Sc4IrCu3 (P4/mmm, No. 123) by PET-MAD-S 1.6 (machine-learned potential) => unit cell volume (8 atoms) 135.9 Å³, volume per atom 16.99 Å³